Computed values

- Cu2Pt (I4/mmm, tetragonal): GGA-PBE density of states within about 0.2 eV of the Fermi level 0.369 states/eV per atom, mean Fermi velocity 7.875 10⁵ m/s
- VTiS2Se2 (P2/m, monoclinic): PBE+D3(BJ) density of states within about 0.2 eV of the Fermi level 0.567 states/eV per atom, spin polarisation near the Fermi level 25.92 %, largest spin moment on one atom 0.515 μB
- B1 ZrC: TPSS density of states within about 0.2 eV of the Fermi level 0.153 states/eV per atom, mean Fermi velocity 5.686 10⁵ m/s
- A15 Nb3Sb, at 9 GPa: DFT-LDA (remark: doubtful) density of states within about 0.2 eV of the Fermi level 0.451 states/eV per atom
- 1T-PdTe2: GGA-PBEsol density of states within about 0.2 eV of the Fermi level 0.496 states/eV per atom, mean Fermi velocity 6.338 10⁵ m/s
- Pb2Pd (I4/mcm, tetragonal): r²SCAN density of states within about 0.2 eV of the Fermi level 0.497 states/eV per atom
- Heusler AlNi2Hf (Fm-3m, cubic): r2SCAN+rVV10 density of states within about 0.2 eV of the Fermi level 0.677 states/eV per atom, mean Fermi velocity 4.071 10⁵ m/s
- ordered Hf0.75Zr0.25N (P-6m2, hexagonal): GGA-PBEsol density of states within about 0.2 eV of the Fermi level 0.260 states/eV per atom, shear modulus (Hill average) 171.3 GPa, Young's modulus (Hill average) 425.7 GPa, elastic constant C11 537.3 GPa, elastic constant C12 149.1 GPa, elastic constant C13 136.6 GPa